Computed values

Calculations on co-substituted CuSn (Ag on 4/10 Cu sites, Zn on 2/10 Sn sites) with r²SCAN (remark: it fails the test of stability) yield a volume change relative to the constituent elements of -0.153 %, an enthalpy of formation of 0.0173 eV/atom and a ΔE vs. competing phases of 0.065 eV/atom.

With r²SCAN, we obtain for co-substituted Ni2In (Ag on 3/16 Ni sites, Al on 2/8 In sites) (remark: it fails the test of stability) a volume change relative to the constituent elements of -12.52 %, an enthalpy of formation of -0.1186 eV/atom and a ΔE vs. competing phases of 0.1341 eV/atom.

With r²SCAN, we obtain for Ag3Sn (Ag → Cu substitution at 9 of 18 Ag sites) (remark: it fails the test of stability) a volume change relative to the constituent elements of -6.57 %, an enthalpy of formation of 0.0440 eV/atom and a ΔE vs. competing phases of 0.070 eV/atom.

Calculations on crystalline Ni5Al3 with r²SCAN yield a volume change relative to the constituent elements of -9.59 %, an enthalpy of formation of -431.60 kJ/mol and a ΔE vs. competing phases of -6.80 kJ/mol.

With r²SCAN, we obtain for co-substituted Ni2Zn11 (Pt on 2/4 Ni sites, Bi on 4/22 Zn sites) (remark: it fails the test of stability) a volume change relative to the constituent elements of -0.12 %, an enthalpy of formation of -0.0556 eV/atom and a ΔE vs. competing phases of 0.1411 eV/atom.

Calculations on Ag3Sn with Zn on 7 of 18 Ag sites and Al on 1 of 6 Sn sites with r²SCAN (remark: it fails the test of stability) yield a volume change relative to the constituent elements of -1.51 %, an enthalpy of formation of 0.0496 eV/atom and a ΔE vs. competing phases of 0.073 eV/atom.

Calculations on Cu6Sn5 (Cu → Ag substitution at 4 of 12 Cu sites) with r²SCAN yield a volume change relative to the constituent elements of -3.19 %, an enthalpy of formation of -0.0012 eV/atom and a ΔE vs. competing phases of 0.0397 eV/atom.

With r²SCAN, we obtain for crystalline Au7In3 a volume change relative to the constituent elements of -4.80 %, an enthalpy of formation of -164 kJ/mol, a ΔE vs. competing phases of -3.4 kJ/mol, an E-modulus of 64.8 GPa, a B0 of 113 GPa and a modulus of rigidity (G) of 23 GPa.

With r²SCAN, we obtain for Au5Sn (Au → Pt substitution at 6 of 20 Au sites) (remark: it fails the test of stability) a volume change relative to the constituent elements of -4.73 %, an enthalpy of formation of -0.0905 eV/atom and a ΔE vs. competing phases of 0.15 eV/atom.

With r²SCAN, we obtain for NiGa (Ni → Co substitution at 1 of 10 Ni sites) a volume change relative to the constituent elements of -19.7 %, an enthalpy of formation of -0.343 eV/atom and a ΔE vs. competing phases of 0.044 eV/atom.

With r²SCAN, we obtain for co-substituted Cu3Sn (Ag on 6/30 Cu sites, Pb on 2/10 Sn sites) (remark: it fails the test of stability) a volume change relative to the constituent elements of -6.94 %, an enthalpy of formation of 0.0434 eV/atom and a ΔE vs. competing phases of 0.064 eV/atom.

With r²SCAN, we obtain for Au2Pb with Zn on 6 of 16 Au sites and Bi on 2 of 8 Pb sites (remark: it fails the test of stability) a volume change relative to the constituent elements of -4.56 %, an enthalpy of formation of -0.0723 eV/atom and a ΔE vs. competing phases of 0.072 eV/atom.

With r²SCAN, we obtain for Cu3Sb (Sb → Bi substitution at 2 of 6 Sb sites) a volume change relative to the constituent elements of -10.3 %, an enthalpy of formation of 0.135 eV/atom and a ΔE vs. competing phases of 0.13 eV/atom.

Calculations on Au8Al3 with Pt on 4 of 32 Au sites with r²SCAN yield a volume change relative to the constituent elements of -2.08 %, an enthalpy of formation of -0.346 eV/atom and a ΔE vs. competing phases of 0.047 eV/atom.

Calculations on crystalline NiSb with r²SCAN yield a volume change relative to the constituent elements of -18.7 %, an enthalpy of formation of -49.2 kJ/mol, a ΔE vs. competing phases of -17.4 kJ/mol, an E-modulus of 151 GPa, a B0 of 124 GPa and a modulus of rigidity (G) of 58 GPa.

With r²SCAN, we obtain for Ag3Sn (Sn → Al substitution at 1 of 6 Sn sites) a volume change relative to the constituent elements of -4.66 %, an enthalpy of formation of -0.0120 eV/atom and a ΔE vs. competing phases of 0.0010 eV/atom.